{"formula": "C13H16O", "sg": "Cc", "xc": "r²SCAN+rVV10", "effective mass of holes at 2° to the c-axis [m₀]": 2.3, "effective hole mass parallel to b [m₀]": 21, "hole eff. mass (2° from bc-plane normal) [m₀]": 26}
{"formula": "C7H9NO", "sg": "P21/c", "xc": "r²SCAN+rVV10", "effective hole mass parallel to b [m₀]": 1.8, "hole eff. mass (7° from bc-plane normal) [m₀]": 3.0, "effective mass of holes at 7° to the c-axis [m₀]": 4.0}
{"formula": "AgMnZrS4", "sg": "Imma", "xc": "r²SCAN", "m*h,∥c [m₀]": 0.57, "m*h,a [m₀]": 0.87, "effective hole mass parallel to b [m₀]": 1.6}
{"formula": "Cr2O7Y2", "sg": "I41/a", "xc": "r²SCAN+U", "mh (∥ ab) [m₀]": 2.7, "m*h,∥c [m₀]": 7.0}
{"formula": "Li3S8Tm3Zr", "sg": "R-3m", "xc": "r²SCAN", "mh (∥ ab) [m₀]": 2.1, "m*h,∥c [m₀]": 0.51}
{"formula": "NaNiO4Pd", "sg": "Imma", "xc": "r²SCAN+U", "effective hole mass parallel to b [m₀]": 2.0, "m*h,∥c [m₀]": 2.6, "m*h,a [m₀]": 5.3}
{"formula": "CaCuO2", "sg": "P21/m", "xc": "r²SCAN", "effective hole mass parallel to b [m₀]": 0.65, "effective hole mass 27° away from the [101] direction [m₀]": 8.6, "effective hole mass 8° away from the [10−1] direction [m₀]": 26}
{"formula": "InCrMo2O8", "sg": "P-3m1", "xc": "r²SCAN+U", "mh (∥ ab) [m₀]": 11, "m*h,∥c [m₀]": 2.8}
{"formula": "sainfeldite (Ca5(HAsO4)2(AsO4)2·4H2O)", "xc": "r²SCAN", "hole effective mass along a* [m₀]": 13, "effective hole mass parallel to b [m₀]": 20, "m*h,∥c [m₀]": 39}
{"formula": "C10H16N4Se3", "sg": "P21", "xc": "r²SCAN+rVV10", "hole effective mass at 4° from the a axis [m₀]": 3.4, "effective hole mass parallel to b [m₀]": 8.0, "effective mass of holes at 4° to the ab-plane normal [m₀]": 40}
{"formula": "BaO7P2Pb", "sg": "Pnma", "xc": "r²SCAN", "m*h,a [m₀]": 3.9, "effective hole mass parallel to b [m₀]": 4.1}
{"formula": "Li5Mn5O12", "sg": "C2/m", "xc": "r²SCAN+U", "m*h,a [m₀]": 3.9, "effective hole mass parallel to b [m₀]": 21}
{"formula": "AcO6TeTl", "sg": "P-31c", "xc": "r²SCAN", "mh (∥ ab) [m₀]": 7.5, "m*h,∥c [m₀]": 4.3}
{"formula": "BaCuSbSe3", "sg": "P21/m", "xc": "r²SCAN+rVV10", "effective hole mass parallel to b [m₀]": 0.49, "hole effective mass at 6° from the a axis [m₀]": 25}
{"formula": "AgAlCd2Te4", "sg": "I-42m", "xc": "r²SCAN+rVV10", "mh (∥ ab) [m₀]": 0.76, "m*h,∥c [m₀]": 0.60}
{"formula": "Rb3NbPo2Se2", "sg": "Fmm2", "xc": "r²SCAN+rVV10", "effective hole mass parallel to b [m₀]": 0.52, "m*h,∥c [m₀]": 0.87, "m*h,a [m₀]": 5.4}
{"formula": "Na3PSSe3", "sg": "R3c", "xc": "r²SCAN", "mh (∥ ab) [m₀]": 0.68, "m*h,∥c [m₀]": 2.4}
{"formula": "lithium niobate-type GeO3Zn", "xc": "r²SCAN", "mh (∥ ab) [m₀]": 2.5, "m*h,∥c [m₀]": 4.5}
{"formula": "Na2PbMgF6", "sg": "R3", "xc": "r²SCAN", "mh (∥ ab) [m₀]": 18, "m*h,∥c [m₀]": 3.2}
{"formula": "BCsS3Tl2", "sg": "P21/m", "xc": "r²SCAN+rVV10", "effective hole mass parallel to b [m₀]": 1.0, "hole effective mass at 4° from the a axis [m₀]": 1.6, "effective mass of holes at 4° to the ab-plane normal [m₀]": 3.5}
{"formula": "CeF6Hg3Se2", "sg": "C2/m", "xc": "r²SCAN+rVV10", "effective mass of holes at 5° to the c-axis [m₀]": 0.63, "effective hole mass parallel to b [m₀]": 2.8, "hole eff. mass (5° from bc-plane normal) [m₀]": 3.9}
{"formula": "C3K2LiN3S3", "sg": "Pna21", "xc": "r²SCAN", "m*h,∥c [m₀]": 1.6, "effective hole mass parallel to b [m₀]": 8.9, "m*h,a [m₀]": 10}
{"formula": "Gd3K3P4S16", "sg": "C2/c", "xc": "r²SCAN+rVV10", "m*h,a [m₀]": 3.2, "effective hole mass parallel to b [m₀]": 9.2, "m*h,∥c [m₀]": 12}
{"formula": "Na2NpS4Ti", "sg": "P2/m", "xc": "r²SCAN", "m*h,a [m₀]": 0.55, "effective hole mass parallel to b [m₀]": 1.4}